When MgCd4SeTe4 (space group R3m) is calculated with PET-OMAD-S+D3(BJ) (machine-learned potential), the unit cell volume (hexagonal axes) is 947.8 Å³, the number of formula units Z is 3 and the volume per atom is 31.59 Å³. We ran PBEsol on intermetallic Nb2Mn3Au (space group P6_3/mmc) and found that its volume of the unit cell (Z = 2) is 165.2 Å³. When Ruddlesden-Popper Ba2PbO4 (space group I4/mmm) is calculated with PBE, the cell volume V is 259.0 Å³, the number of atoms in the cell is 14 and the volume per atom is 18.50 Å³. When Mg2Ag4SnGeSe8 (space group C2) is calculated with r2SCAN, the volume of the conventional unit cell is 850.0 Å³ and the number of formula units Z is 2. We ran HSE06 on Rb2Ag2SeTe (space group P-6m2) and found that its unit cell volume is 196.8 Å³ and its number of formula units Z is 1. We ran r2SCAN on Rb2PdF3Cl (space group Amm2) and found that its unit cell volume is 314.0 Å³ and its number of atoms in the cell is 14. When the cobalt nickel germanide Co2NiGe2 (space group Pmma) is calculated with r2SCAN, the unit-cell volume is 122.7 Å³ and the number of formula units Z is 2. We ran HSE06 on the silver aluminum selenide AgAlSe2 (space group P-4m2) and found that its conventional cell volume (Z = 1) is 98.90 Å³ and its volume per atom is 24.73 Å³. We ran r2SCAN on CsAgPH (space group Pnma) and found that its cell volume V (Z = 4) is 439.0 Å³ and its volume per atom is 27.44 Å³. We ran PBE+D3(BJ) on Sn2SSe3 (space group P3m1) and found that its cell volume is 148.1 Å³, its number of formula units Z is 1 and its volume per atom is 24.68 Å³. We ran HISS on Sc3RuPt2 (space group C2/m) and found that its volume of the conventional unit cell (12 atoms) is 203.5 Å³. When intermetallic Pd8AgZn2 (space group C2/m) is calculated with r2SCAN, the unit cell volume is 325.9 Å³ and the number of formula units Z is 2. When CoB2O4 (space group C2/c) is calculated with PBEsol+U (remark: not the ground state), the conventional cell volume (Z = 4) is 213.8 Å³ and the volume per atom is 7.636 Å³. We ran LDA on intermetallic LuCuGa (space group P6_3/mmc) and found that its volume of the unit cell (6 atoms) is 101.4 Å³ and its volume per atom is 16.90 Å³. When the lead cadmium molybdenum oxide PbCdMo2O8 (space group I-4) is calculated with r2SCANh, the unit cell volume (24 atoms) is 326.2 Å³. When Ga2Al3P3As2 (space group R3m) is calculated with MACE-MPA-0 (machine-learned potential), the unit cell volume (hexagonal axes, 30 atoms) is 655.4 Å³. When intermetallic LaYNi4Ga2 (space group P-6m2) is calculated with PBEsol, the unit cell volume is 134.0 Å³ and the number of formula units Z is 1. We ran PBEsol on Ni6AuAg3InSn (space group P3m1) and found that its volume of the conventional unit cell is 186.7 Å³ and its number of atoms in the cell is 12. When TaAsSe (space group Immm) is calculated with r2SCAN, the unit-cell volume (Z = 4) is 227.3 Å³. We ran HSE06 on the lanthanum titanium arsenide LaTiAs (space group P4/nmm) and found that its cell volume is 135.0 Å³, its number of atoms in the cell is 6 and its volume per atom is 22.50 Å³. When Cs2InH5 (space group P4/mmm) is calculated with r2SCAN, the unit cell volume (8 atoms) is 177.6 Å³. When HfTaW2C4 (space group C2/m) is calculated with PET-OMat-S (machine-learned potential), the cell volume V is 178.4 Å³ and the number of formula units Z is 2. We ran optB88-vdW+U on Hg3S2Te (space group P3m1) and found that its unit-cell volume is 179.7 Å³, its number of atoms in the cell is 6 and its volume per atom is 29.94 Å³. We ran r2SCAN on the holmium iridium silicide Ho2Ir2Si (space group Immm) and found that its volume of the unit cell (10 atoms) is 193.3 Å³. We ran SCAN on the hafnium zirconium ruthenium nitride Hf2ZrRuN4 (space group Pmmm) and found that its unit cell volume (Z = 1) is 89.41 Å³. When VAu2 (space group Cmcm) is calculated with rVV10, the cell volume is 206.6 Å³, the number of atoms in the cell is 12 and the volume per atom is 17.22 Å³. We ran AM05 on Ti3Hf3C4Si2 (space group P3m1) and found that its cell volume V is 156.6 Å³ and its number of formula units Z is 1. We ran SCAN on Ta (space group Im-3m) and found that its unit-cell volume (2 atoms) is 35.21 Å³. We ran MACE-MPA-0+D3(BJ) (machine-learned potential) on InGaSe2 (space group P-6m2) and found that its cell volume is 220.2 Å³, its number of formula units Z is 2 and its volume per atom is 27.52 Å³. When IrPt5GeSi5 (space group Pm) is calculated with PET-OMat-S (machine-learned potential), the conventional cell volume is 180.0 Å³ and the number of formula units Z is 1. When the magnesium palladium silver germanide MgPdAgGe (space group F-43m) is calculated with r2SCAN, the cell volume V (16 atoms) is 260.0 Å³. We ran LDA on SbS2H (space group R3m) and found that its unit cell volume (hexagonal axes) is 185.3 Å³ and its number of formula units Z is 3.